DFT results

formula & space group & case & method & remark & formation energy with Fermi level in mid gap [eV] \\
\hline
Mg2TaN3 & C2/m & v_{N} center, Wyckoff 8j, (x, y, z) = (0.25, 0.17, 0.27), defect E_f minimized over growth conditions & r²SCAN with HSE06 band edges & further charges may be stable & -0.62 \\
FeSi-type RuSi & P2_13 & In_{Si} center, at the chemical potential limit most favorable to the defect & r²SCAN with HSE06 band edges & - & 1.39 \\
Hf3ZrS8 & R-3m & S_{i} center, at the chemical potential limit most favorable to the defect & r²SCAN+rVV10 with HSE06 band edges & further charges may be stable & 1.45 \\
Sn2TeSe6 & C2/m & v_{Sn} center, at the chemical potential limit most favorable to the defect & r²SCAN+rVV10 with HSE06 band edges & - & 1.16 \\
CdZn2Te3 & Cc & v_{Te} center, lattice site 4a (0.13 0.26 0.87), growth environment most favourable for its incorporation & r²SCAN+rVV10 with HSE06 band edges & further charges may be stable & 2.13 \\
Mg2TeSe & P3m1 & v_{Mg} center, lattice site 1a (0 0 0), growth environment most favourable for its incorporation & r²SCAN+rVV10 with HSE06 band edges & - & 1.81 \\
Zn3BeTe4 & I-42m & Pm_{Zn} center, lattice site 2a (0 0 0), growth environment most favourable for its incorporation & r²SCAN+rVV10 with HSE06 band edges & - & 2.36 \\
B-Ta2O5 & C2/c & interstitial Cu, in the growth that favours it most & r²SCAN with HSE06 band edges & further charges may be stable & 0.36 \\
KTaS5 & P2_1/c & F_{S} center, Wyck. 4e, frac. coords 0.45 0.08 0.05, defect's lowest-energy growth limit & r²SCAN with HSE06 band edges & - & 1.30 \\
In4As3P & Pmm2 & Sn on In's site, site 1a at 0 0 0, in the growth that favours it most & r²SCAN+rVV10 with HSE06 band edges & - & -0.24 \\
MgZn7Se8 & F-43m & Li_{Zn} center, 4b site (0.5, 0.5, 0.5), under growth conditions most favorable to the defect & r²SCAN with HSE06 band edges & - & 0.01 \\
Li7NbO6 & R3 & v_{Li} center, 9b site (0.02, 0.73, 0.56), under growth conditions most favorable to the defect & r²SCAN with HSE06 band edges & further charges may be stable; The perfect crystal gains by a distortion that a defect or a carrier set off in another calculation, so it is probably unstable at 0 K, and these numbers are for the undistorted form & -0.04 \\